With DFT (PBEsol), we obtain for IrCoNiSi6 [P3m1] a unit cell volume (9 atoms) of 122.1 Å³.
Calculations on Sc3Ni5Ga6 [Pmmn, orthorhombic] with DFT (r2SCAN) yield a unit cell volume (Z = 2) of 407.7 Å³.
Calculations on V3PtB4 [Pmmm, orthorhombic] with optPBE-vdW yield a unit cell volume (8 atoms) of 76.95 Å³.
Calculations on YSc6AlN8 [C2/m, monoclinic] with PET-OMAD-S (machine-learned potential) yield a unit cell volume (32 atoms) of 359.7 Å³ and a volume per atom of 11.24 Å³.
With DFT (r2SCAN), we obtain for Pb2BiTaO6 [Pmm2] a unit cell volume of 169.1 Å³, a number of formula units Z of 1 and a volume per atom of 16.91 Å³.
Calculations on KSnP [R3m, rhombohedral] with r2SCAN+rVV10 yield a unit cell volume (hexagonal axes, 9 atoms) of 262.1 Å³.
Calculations on Ca2EuSbO6 [R3, rhombohedral] with DFT (r2SCAN) yield a unit cell volume (hexagonal axes, 30 atoms) of 415.2 Å³.
With DFT (PBEsol), we obtain for NaAcPb2S4 [F222, orthorhombic] a unit cell volume (32 atoms) of 829.5 Å³.
Calculations on Y4Ir2AgAuC2 [I4/mmm] with DFT (r2SCAN) yield a unit cell volume (20 atoms) of 386.1 Å³.
Calculations on La2Ir3Al [R-3m, rhombohedral] with DFT (PBE) yield a unit cell volume (hexagonal axes) of 349.6 Å³, a number of atoms in the cell of 18 and a volume per atom of 19.42 Å³.
Calculations on 6H-SiC [P63mc] with Tersoff (force field) yield a unit cell volume of 117.6 Å³ and a number of formula units Z of 6.
Calculations on BaCuCdAlSe4 [I-4, tetragonal] with r2SCAN+rVV10 yield a unit cell volume (16 atoms) of 404.6 Å³ and a volume per atom of 25.29 Å³.
Calculations on Cd2Zn3Se5 [I-4m2, tetragonal] with DFT (PBEsol) yield a unit cell volume of 490.8 Å³ and a number of formula units Z of 2.
Calculations on TiNiAl2 [Pmc21] with EAM (force field) yield a unit cell volume (Z = 2) of 126.0 Å³.
With HSE06+D3, we obtain for Te5O12F6 [P-3, trigonal] a unit cell volume of 276.7 Å³ and a number of formula units Z of 1.
With DFT (r2SCAN), we obtain for La2CuAu [P21/m] a unit cell volume (Z = 2) of 212.2 Å³.
With DFT (PBEsol), we obtain for Ag3NbSe3Te [R3m, rhombohedral] a unit cell volume (hexagonal axes) of 689.7 Å³, a number of formula units Z of 3 and a volume per atom of 28.74 Å³.
With DFT (r2SCAN), we obtain for NaHf2RuBi2 [P4/mmm, tetragonal] a unit cell volume (Z = 1) of 137.8 Å³ and a volume per atom of 22.96 Å³.
Calculations on LiAlC [P4/nmm, tetragonal] with r2SCAN+rVV10 yield a unit cell volume of 64.98 Å³ and a number of atoms in the cell of 6.
With DFT (r2SCAN), we obtain for LaCuS2 [R-3m, rhombohedral] a unit cell volume (hexagonal axes, Z = 3) of 354.2 Å³ and a volume per atom of 29.51 Å³.
With DFT (r2SCAN), we obtain for Fe3Co4 [I4/mmm, tetragonal] a unit cell volume of 158.5 Å³ and a number of formula units Z of 2.
Calculations on CuPO3 [R3, rhombohedral] with DFT (PBE) yield a unit cell volume (hexagonal axes) of 1716 Å³ and a number of atoms in the cell of 45.
With hybrid DFT (HSE06), we obtain for NaTbSi2O6 [P-1, triclinic] a unit cell volume (30 atoms) of 427.2 Å³.
With DFT (PBE), we obtain for CdSiBi2 [I-42d, tetragonal] a unit cell volume of 554.2 Å³, a number of formula units Z of 4 and a volume per atom of 34.64 Å³.
With SevenNet-l3i5 (machine-learned potential), we obtain for GdSnO [C2/m, monoclinic] a unit cell volume (12 atoms) of 261.3 Å³.
With DFT (r2SCAN), we obtain for Li6Tl2P [Cmmm, orthorhombic] a unit cell volume (18 atoms) of 328.7 Å³.
Calculations on IrPS [Pmn21, orthorhombic] with DFT (r2SCAN) yield a unit cell volume (6 atoms) of 93.90 Å³.
Calculations on Ru [Im-3m] with DFT (PBE) yield a unit cell volume of 28.41 Å³ and a number of atoms in the cell of 2.
With DFT (PBEsol), we obtain for NbTaV2Se8 [P-1, triclinic] a unit cell volume of 240.0 Å³ and a number of atoms in the cell of 12.
With DFT (r2SCAN), we obtain for Ti2N2S [P-3m1, trigonal] a unit cell volume (5 atoms) of 60.70 Å³.
Calculations on AlB2-type TaB2 [P6/mmm, hexagonal] with rMS-RPBEl yield a unit cell volume of 27.50 Å³, a number of formula units Z of 1 and a volume per atom of 9.166 Å³.
Calculations on Cd4SSe3 [Cm, monoclinic] with DFT (LDA) yield a unit cell volume of 418.3 Å³, a number of formula units Z of 2 and a volume per atom of 26.14 Å³.